Calculated properties

Formula; Space group; Theory; Result
trigonal Nd6CdSi2S14; P3, no. 143; r²SCAN shifted to the HSE06 gap; "long-wavelength refractive index 2.52; high-frequency dielectric constant 6.34; refractive index n (λ = 589 nm) 2.66; optical anisotropy Δn in the long-wavelength limit 0.000; 589 nm birefringence 0.004; Abbe number Vd 13"
monoclinic Rb3Dy2YS6 (rubidium dysprosium yttrium sulfide); C2/m, no. 12; r²SCAN+rVV10 shifted to the HSE06 gap; "long-wavelength refractive index 2.15; high-frequency dielectric constant 4.60; refractive index n (λ = 589 nm) 2.24; optical anisotropy Δn in the long-wavelength limit 0.083; 589 nm birefringence 0.105; Abbe number Vd 16"
InTiF4; C2/c; r²SCAN+U shifted to the HSE06 gap; "long-wavelength refractive index 1.81; high-frequency dielectric constant 3.27; refractive index n (λ = 589 nm) 1.87; optical anisotropy Δn in the long-wavelength limit 0.107; 589 nm birefringence 0.151; Abbe number Vd 17"
monoclinic Li3Y2USe6 (lithium yttrium uranium selenide); C2/m, no. 12; r²SCAN shifted to the HSE06 gap; "long-wavelength refractive index 2.63; high-frequency dielectric constant 6.90; refractive index n (λ = 589 nm) 2.25; optical anisotropy Δn in the long-wavelength limit 0.305; 589 nm birefringence 0.213; E_onset (direct absorption, α = 1/μm) 1.06 eV"
HfSnF6; Fm-3m; r²SCAN shifted to the HSE06 gap; "long-wavelength refractive index 1.51; high-frequency dielectric constant 2.27; refractive index n (λ = 589 nm) 1.53; Abbe number Vd 35; E_onset (direct absorption, α = 1/μm) 5.77 eV; calculated offset of the absorption onset above the band gap 0.00 eV"
orthorhombic La4As2O3S6; Iba2, no. 45; r²SCAN shifted to the HSE06 gap; "long-wavelength refractive index 2.34; high-frequency dielectric constant 5.48; refractive index n (λ = 589 nm) 2.46; optical anisotropy Δn in the long-wavelength limit 0.047; 589 nm birefringence 0.055; Abbe number Vd 15"
cubic sodium metatantalate; Pm-3m, no. 221; r²SCAN shifted to the HSE06 gap; "long-wavelength refractive index 2.05; high-frequency dielectric constant 4.19; refractive index n (λ = 589 nm) 2.11; Abbe number Vd 23; E_onset (direct absorption, α = 1/μm) 4.57 eV; calculated offset of the absorption onset above the band gap 0.81 eV"
RuMo2Se4; P-1; r²SCAN shifted to the HSE06 gap; "long-wavelength refractive index 3.88; high-frequency dielectric constant 15.1; refractive index n (λ = 589 nm) 4.23; optical anisotropy Δn in the long-wavelength limit 0.176; 589 nm birefringence 0.516; E_onset (direct absorption, α = 1/μm) 1.09 eV"